Calculated properties

## Ba₂CrO₄ (space group P2₁/m, No. 11)
PBE results
cell volume V: 260.1 Å³
number of formula units Z: 2

## Ti2Pd2Zn2InAl (space group P-4m2)
HSE06 results
cell volume V: 125.5 Å³
number of formula units Z: 1

## Mg₂O₄Pb (space group Imma, No. 74)
HSEsol results
cell volume V (56 atoms): 655.8 Å³

## GaScAl2O6 (space group Imm2)
SevenNet-l3i5 (machine-learned potential) results
cell volume V (20 atoms): 192.2 Å³
volume per atom: 9.610 Å³